Computed values

Formula  Space group  Method  Result
SrMg2BiSb  No. 156  r²SCAN+rVV10  Sr-projected mean phonon frequency 101 1/cm; Mg-projected mean phonon frequency 210 1/cm; Bi-projected mean phonon frequency 76 1/cm; Sb-projected mean phonon frequency 104 1/cm
KGd(CO3)2  C2/c  r²SCAN+U ΔSCF  Ce³⁺ Stokes shift 0.32 eV